Ag3BiTe4 (C2/m), Ag_Te[0] (next to 5 Ag and 1 Bi), 24-atom cell by r2SCAN meta-GGA => density of states within about 0.4 eV of the Fermi level 0.405 states/eV per atom
Mo2Se3Te (Pm) by DFT-LDA => density of states within about 0.4 eV of the Fermi level 0.329 states/eV per atom
HfPd (P4/nmm) by rSCAN (remark: doubtful: the average over energy may be far from the value at the Fermi level itself, and can even change the other way) => density of states within about 0.4 eV of the Fermi level 0.851 states/eV per atom
Y8GeTe3Se3 (R-3m), S_Te, 1 in 6 by r2SCAN+D3(BJ) => density of states within about 0.4 eV of the Fermi level 0.432 states/eV per atom